Simulation summary

Formula & Space group & Method & Result \\
\hline
Y2Pt9Al & Cmmm & r2SCAN & d$_{NN}$(Pt–Al) 2.61 angstrom; nearest-neighbour Pt–Pt distance 2.61 angstrom; d$_{NN}$(Y–Pt) 3.02 angstrom \\
CdIn2Cl2F2 & C2/m & r2SCAN+rVV10 & d$_{NN}$(Cd–F) 2.28 angstrom; d$_{NN}$(In–F) 2.43 angstrom; d$_{NN}$(Cd–Cl) 2.59 angstrom \\
Ag3Ga2 & Pnma & r2SCAN & d$_{NN}$(Ag–Ga) 2.69 angstrom \\
monoclinic Na$_2$Sr$_2$MoO$_6$ & C2/m & r2SCAN & d$_{NN}$(Mo–O) 1.93 angstrom; d$_{NN}$(Na–O) 2.31 angstrom; d$_{NN}$(Sr–O) 2.46 angstrom \\
Ti5Re4Rh & P4/mmm & r2SCAN & d$_{NN}$(Ti–Re) 2.65 angstrom; d$_{NN}$(Ti–Rh) 2.71 angstrom \\
orthorhombic CoPt$_3$ & Cmmm & r2SCAN & d$_{NN}$(Co–Pt) 2.73 angstrom; nearest-neighbour Pt–Pt distance 2.73 angstrom \\
orthorhombic RbBaPdF$_6$ & Imma & r2SCAN & d$_{NN}$(Pd–F) 1.96 angstrom; d$_{NN}$(Ba–F) 2.53 angstrom; d$_{NN}$(Rb–F) 2.78 angstrom \\
Zr4CoGe3 & Pm & r2SCAN & d$_{NN}$(Co–Ge) 2.49 angstrom; nearest-neighbour Ge–Ge distance 2.62 angstrom; d$_{NN}$(Zr–Co) 2.70 angstrom; d$_{NN}$(Zr–Ge) 2.73 angstrom \\
Nb2Al3 & Fdd2 & r2SCAN & nearest-neighbour Al–Al distance 2.61 angstrom; d$_{NN}$(Nb–Al) 2.71 angstrom \\
MgSi & P21/m & r2SCAN & nearest-neighbour Si–Si distance 2.36 angstrom; d$_{NN}$(Mg–Si) 2.69 angstrom \\
cubic Ba$_2$AgBi & Fm$\bar{3}$m & r2SCAN+rVV10 & d$_{NN}$(Ba–Ag) 3.61 angstrom; d$_{NN}$(Ba–Bi) 3.61 angstrom \\
tetragonal CaIn & I4/mmm & r2SCAN & nearest-neighbour In–In distance 3.21 angstrom; d$_{NN}$(Ca–In) 3.33 angstrom \\
monoclinic Bi$_3$MnSe$_6$ & P2$_1$/m & r2SCAN+rVV10 & d$_{NN}$(Mn–Se) 2.48 angstrom; d$_{NN}$(Bi–Se) 2.74 angstrom \\
MgPd5Zn6 & Immm & r2SCAN & d$_{NN}$(Pd–Zn) 2.58 angstrom; d$_{NN}$(Mg–Pd) 2.73 angstrom \\
crocoite (PbCrO$_4$) & - & r2SCAN & d$_{NN}$(Cr–O) 1.63 angstrom; d$_{NN}$(Pb–O) 2.51 angstrom \\
orthorhombic La$_3$O$_4$Br & Cmcm & r2SCAN & d$_{NN}$(La–O) 2.31 angstrom; d$_{NN}$(La–Br) 3.35 angstrom \\
IrZnLa$_{2}$O$_{6}$ & R$\bar{3}$ & r2SCAN & d$_{NN}$(Ir–O) 2.01 angstrom; d$_{NN}$(Zn–O) 2.07 angstrom; d$_{NN}$(La–O) 2.39 angstrom \\
orthorhombic Sr$_3$Mg$_4$Au$_4$ & Immm & r2SCAN & d$_{NN}$(Mg–Au) 2.79 angstrom; d$_{NN}$(Sr–Au) 3.25 angstrom \\
orthorhombic V$_2$O(PO$_4$)$_2$ & Pnma & r2SCAN+U & d$_{NN}$(P–O) 1.49 angstrom; d$_{NN}$(V–O) 1.85 angstrom \\
Cu2As4S3Cl2 & P21/m & r2SCAN+rVV10 & d$_{NN}$(Cu–S) 2.23 angstrom; d$_{NN}$(As–S) 2.26 angstrom; d$_{NN}$(Cu–Cl) 2.30 angstrom \\
monoclinic Rb$_3$KTh$_2$Te$_6$ & C2/m & r2SCAN+rVV10 & d$_{NN}$(Th–Te) 2.97 angstrom; d$_{NN}$(K–Te) 3.43 angstrom; d$_{NN}$(Rb–Te) 3.52 angstrom \\
orthorhombic Y$_2$Ru$_3$Sn$_5$ & Ibam & r2SCAN & d$_{NN}$(Ru–Sn) 2.57 angstrom; d$_{NN}$(Y–Sn) 3.24 angstrom \\
orthorhombic La$_2$Ir$_3$Sn$_5$ & Cmc2$_1$ & r2SCAN & d$_{NN}$(Ir–Sn) 2.65 angstrom; d$_{NN}$(La–Ir) 2.89 angstrom; d$_{NN}$(La–Sn) 3.23 angstrom \\
hexagonal Ca$_3$Ag$_5$ & P$\bar{6}$2m & r2SCAN & nearest-neighbour Ag–Ag distance 2.85 angstrom; d$_{NN}$(Ca–Ag) 3.11 angstrom \\